Computed values

| Compound | Symmetry | Method | Result |
|---|---|---|---|
| GdLa3Cu5As8 | Amm2, no. 38 | PBE+U | volume of the conventional unit cell (34 atoms) 681.0 Å³ |
| LuWO4 | Cmmm, no. 65 | hybrid DFT (HSE06) | cell volume V 150.5 Å³; number of formula units Z 2; volume per atom 12.54 Å³ |
| NaTe2O6 | Fd-3m, no. 227 | DFT (r2SCAN) | cell volume (72 atoms) 1111 Å³ |
| Cu3FeSnS5 | C222, no. 21 | DFT (r2SCAN) | unit cell volume 766.8 Å³; number of formula units Z 4 |